* BaTa2O6 (P-31m), N on O's site: DFT-HSE06 trap level Et − Ev (3+/2+) 0.37 eV, trap depth Ec − Et (3+/2+) 5.56 eV, trap level Et − Ev (2+/+) 1.67 eV, trap depth Ec − Et (2+/+) 4.26 eV, trap level Et − Ev (+/-) 1.87 eV, trap depth Ec − Et (+/-) 4.06 eV
* CrB-type YGe: DFT-r2SCAN lowest zone-center optical phonon frequency (negative if imaginary) 109.1 cm-1
* tetragonal AgGa2AsSe2 (I-4m2), H interstitial (H_i), in the growth that favours it most: r2SCAN+rVV10 with HSE06 band edges (remark: further charges may be stable) E_form at the VBM (q = +1) 1.03 eV, E_form at the VBM (q = -1) 2.79 eV
* triclinic SrTi11O20 (P-1): DFT-HSE06 computed electronic band gap 1.20 eV
* tetragonal Mg2NbRh5B2 (P4/mbm): DFT-r2SCAN unscreened Drude ħω_p 2.98 eV, minimum Drude plasma frequency over polarization directions 2.85 eV, lowest volume plasmon energy Ep 8.60 eV, solar absorptance of an opaque sample 46 %, T_vis of a 10 nm film 23 %, hyperbolic bandwidth 0.00 eV
* cubic Ir3Ge7 (Im-3m): DFT-r2SCAN real part of the dielectric constant at a wavelength of 633 nm 15, imaginary permittivity ε″ at 633 nm 19
* monoclinic Y2Cu2Ga (C2/m), neutral Ga-on-Y antisite defect (GaY), 35-atom cell: DFT-HSE06 mean density of states in a window of roughly ±0.4 eV centred on EF 0.522 states/eV per atom
* monoclinic lithium dysprosium double tungstate (LiDyW2O8) (P2/c): DFT-r2SCAN E_form -2.76 eV per atom